Simulation summary

Q: What does DD-RSH-CAM with spin-orbit coupling give for Ba₂PI (R-3m)?
A: The calculated minimum direct energy gap less the fundamental gap with the dielectric-dependent range-separated hybrid DD-RSH-CAM is 0.00 eV.

Task: estimate the DD-RSH-CAM with spin-orbit coupling result for BiSI (Pmmn).
Answer: calculated minimum direct energy gap less the fundamental gap with the dielectric-dependent range-separated hybrid DD-RSH-CAM 0.07 eV

Q: What does DD-RSH-CAM with spin-orbit coupling give for Mo₂CF₂ (P-3m1)?
A: The calculated minimum direct energy gap less the fundamental gap with the dielectric-dependent range-separated hybrid DD-RSH-CAM is 0.05 eV.

Task: estimate the DD-RSH-CAM with spin-orbit coupling result for HfONH (Pnma).
Answer: calculated minimum direct energy gap less the fundamental gap with the dielectric-dependent range-separated hybrid DD-RSH-CAM 0.13 eV